compound; space group; method; result
double perovskite MgLa2TiO6; -; DFT-PBE; unit cell volume (Z = 2) 249.7 Å³
PdAg4Cd2Au; R-3m; DFT-PBE; unit cell volume (hexagonal axes, Z = 3) 436.8 Å³